La$_{6}$OsPt$_{2}$Cl$_{3}$ (space group No. 12)
functional: r2SCAN+rVV10
energy above the hull (EAH): 0.0 meV/atom
cohesive energy: 5.67 eV atom⁻¹
DOS at the Fermi level: 0.64 per eV per atom
bare Sommerfeld coefficient: 18.1 mJ/(mol K²)
ρ: 7.41 g cm⁻³
DFT+SOC formation energy: -1.471 eV atom⁻¹

Mg$_{2}$Pd$_{2}$Al$_{3}$ (space group No. 12)
functional: r2SCAN
energy above the hull (EAH): 0.0 meV/atom
cohesive energy: 3.80 eV atom⁻¹
DOS at the Fermi level: 0.26 per eV per atom
bare Sommerfeld coefficient: 4.27 mJ/(mol K²)
ρ: 4.75 g cm⁻³

VCr$_{3}$Al$_{5}$ (space group No. 44)
functional: PBEsol+DMFT
remark: doubtful: the cells may differ in a second way, such as a distortion that only some of them made, so their differences needn't come from the stated change
electronic heat capacity coefficient: 38.250 mJ/(mol K²)

TaTiV2N4 (space group Pmm2)
functional: PBEsol+DMFT
electronic heat capacity coefficient: 15.344 mJ/(mol K²)

Y$_{3}$CoNi$_{2}$ (space group No. 123)
functional: r2SCAN
energy above the hull (EAH): 43 meV/atom
cohesive energy: 4.64 eV atom⁻¹
DOS at the Fermi level: 0.49 per eV per atom
bare Sommerfeld coefficient: 6.96 mJ/(mol K²)
ρ: 6.37 g cm⁻³

Y$_{2}$RhIr$_{3}$Si$_{4}$ (space group No. 115)
functional: r2SCAN
energy above the hull (EAH): 0.0 meV/atom
cohesive energy: 6.56 eV atom⁻¹
DOS at the Fermi level: 0.37 per eV per atom
bare Sommerfeld coefficient: 8.7 mJ/(mol K²)
ρ: 9.85 g cm⁻³
DFT+SOC formation energy: -1.170 eV atom⁻¹

Hg$_{2}$Ge$_{2}$As$_{3}$P (space group No. 5)
functional: r2SCAN+rVV10
vibrational entropy S$_{vib}$ at T = 50 K: 60.8 J/(mol K)
vibrational entropy S$_{vib}$ at T = 100 K: 129.6 J/(mol K)
vibrational entropy S$_{vib}$ at T = 200 K: 234.4 J/(mol K)
vibrational entropy S$_{vib}$ at T = 298 K: 306.4 J/(mol K)
vibrational entropy S$_{vib}$ at T = 600 K: 440.8 J/(mol K)
vibrational entropy S$_{vib}$ at T = 1000 K: 541.6 J/(mol K)

MgRu$_{2}$O$_{6}$ (space group No. 150)
functional: r2SCAN
vibrational entropy S$_{vib}$ at T = 50 K: 3.6 J/(mol K)
vibrational entropy S$_{vib}$ at T = 100 K: 19.8 J/(mol K)
vibrational entropy S$_{vib}$ at T = 200 K: 75.6 J/(mol K)
vibrational entropy S$_{vib}$ at T = 298 K: 132.3 J/(mol K)
vibrational entropy S$_{vib}$ at T = 600 K: 263.7 J/(mol K)
vibrational entropy S$_{vib}$ at T = 1000 K: 372.6 J/(mol K)